rhombohedral Sn3In4 [No. 166] by DFT-r2SCAN -> energy of cohesion 2.69 eV atom⁻¹, D(E_F) 0.51 per eV per atom, Sommerfeld constant without mass enhancement 8.40 mJ/(mol K²), ρ_calc 6.76 g/cm3, formation energy per atom including spin-orbit coupling 0.072 eV atom⁻¹
monoclinic Ce5C6Br3 [No. 12] by DFT-r2SCAN -> energy of cohesion 5.95 eV atom⁻¹, D(E_F) 0.47 per eV per atom, Sommerfeld constant without mass enhancement 15.5 mJ/(mol K²), ρ_calc 5.59 g/cm3